Calculated properties

| compound | symmetry | system | theory | remark | result |
|---|---|---|---|---|---|
| dipotassium heptafluoroniobate | P21/c | - | DFT-r2SCAN | - | B0 28 GPa |
| cubic silicon diphosphate | Pa-3 | - | DFT (LDA) | - | formation energy -2.66 eV/atom |
| Ru3Ta2Y | P4/mmm | - | DFT-PBEsol | - | basal-plane resistivity scaling figure of merit (ρ0λ) 17.48 10⁻¹⁶ Ω m²; ρλ along the c-axis 9.989 10⁻¹⁶ Ω m²; Poisson's ratio νH in the Hill approximation 0.312; speed of sound (longitudinal, polycrystalline) 4.755 km s⁻¹; polycrystalline transverse sound velocity 2.485 km s⁻¹; Debye temperature (elastic) 323.1 K |
| Ta2FePtSn2 | I-42d | interstitial H, in the growth that favours it most | r2SCAN with HSE06 band edges | - | defect formation energy at the valence band maximum (q = +1) 0.39 eV; defect formation energy at the valence band maximum (q = -1) 2.70 eV |
| SrZnAsH | P3m1 | - | DFT-PBEsol | - | B0 56 GPa |
| Ag4Lu | C2/m | neutral Lu on the Ag site, Ag-rich limit, 30-atom supercell | DFT-PBEsol | - | defect formation enthalpy ΔHf 1.83 eV |
| Ag8CaNa3 | R3m | - | DFT-r2SCAN | - | D_calc 6.41 g/cc; decomposition energy (negative if stable) -2 meV/atom; E_coh per atom 2.48 eV/atom; DOS at the Fermi level 0.34 per eV per atom |
| junction between GaAs0.6875Sb0.3125 and ZnSe0.5Te0.5 on a (110) ZnSe0.5Te0.5 substrate | - | - | HSE06 with spin–orbit coupling | this method failed a lab check: barrier for electrons | Ec(ZnSe0.5Te0.5) - Ec(GaAs0.6875Sb0.3125) 0.588 eV |